Pd3Br2Cl4 in C2/m, no. 12 by r2SCAN+rVV10 => cell volume V 434.0 Å³, number of formula units Z 2
Zr2Au2Al3Ga in Fmmm, no. 69 by r²SCAN => cell volume 556.1 Å³, number of atoms in the cell 32
K4NaAt5 in R-3m, no. 166 by HSE => unit-cell volume (hexagonal axes) 1398 Å³, number of atoms in the cell 30
RhAuCd2In2 in P4/mmm, no. 123 by HSE => unit cell volume 537.5 Å³, number of formula units Z 4
ZrMo2O5 in C2, no. 5 by r²SCAN => unit cell volume 1934 Å³, number of atoms in the cell 160
Hg4SSe3 in Cm, no. 8 by r²SCAN => volume of the unit cell 458.1 Å³, number of atoms in the cell 16, volume per atom 28.63 Å³
Ga2AlN2As in P3m1 by SOGGA => unit cell volume (6 atoms) 83.79 Å³, volume per atom 13.96 Å³
LiIn2CrCl6 in Fm-3m, no. 225 by r2SCAN+U => unit cell volume 944.8 Å³, number of formula units Z 4